Calculated properties

1. Zr2TaC2 in C2/m, no. 12: phonons alone in r²SCAN, at 300 K electron λ_mfp (300 K, r2SCAN) 12.0 nm